Crystal; Space group; Functional; Result
Sn18PtZr30Si5; R-3m; r²SCAN; "volume of the unit cell (hexagonal axes, Z = 3) 3457 Å³; volume per atom 21.34 Å³"
Sb2C4O5F12; C2/c; r2SCAN+D4; conventional cell volume (Z = 4) 1283 Å³